Simulation summary

TiRuNiAl in P4mm, no. 99 by AM05 => unit cell volume 52.43 Å³, number of formula units Z 1
PbSn3TeSe3 in Amm2 by MACE-MPA-0 (machine-learned potential) => unit cell volume (Z = 2) 481.8 Å³, volume per atom 30.11 Å³
KPb2O6I in Fm-3m, no. 225 by DFT (PBE) => unit cell volume (40 atoms) 636.8 Å³
Mg2C in Fm-3m by DFT-LDA => unit cell volume 156.9 Å³, number of formula units Z 4, volume per atom 13.08 Å³
InGaP2 in P3m1, no. 156 by DFT (PBEsol) => unit cell volume 90.75 Å³, number of formula units Z 1
Co3Cu4 in R3m, no. 160 by MACE-MPA-0 (machine-learned potential) => unit cell volume (hexagonal axes, 21 atoms) 241.6 Å³
NdCrO3 in Pm-3m, no. 221 by rigid-ion Morse (force field) (remark: not the ground state) => unit cell volume 61.32 Å³, number of atoms in the cell 5
MoReS2Se2 in P3m1 by DFT-LDA => unit cell volume 106.7 Å³, number of formula units Z 1, volume per atom 17.78 Å³
In2SbSe in C2/m, no. 12 by HSE06 hybrid DFT => unit cell volume (Z = 2) 210.8 Å³, volume per atom 26.35 Å³
LaCoCu in P-6m2, no. 187 by r2SCAN meta-GGA => unit cell volume (3 atoms) 60.87 Å³
C2H6Cd in P21/c, no. 14 by PET-OMat-S+D3(BJ) (machine-learned potential) => unit cell volume (36 atoms) 368.8 Å³, volume per atom 10.24 Å³
ScZrTi in P-6m2, no. 187 by r2SCAN meta-GGA => unit cell volume 63.66 Å³, number of atoms in the cell 3